First-principles data

When half-Heusler MnIrSn is calculated with PBE+D3, the spin magnetic moment μS on the manganese atom is 3.43 Bohr magnetons. We ran DFT (PBE) on h-holmium manganite (remark: 4f moments left out) and found that its spin magnetic moment μS on the manganese atom is 3.05 Bohr magnetons. Measurements on it find an ordered moment of 3.5 μB (hexagonal, for Mn, 4.2 K).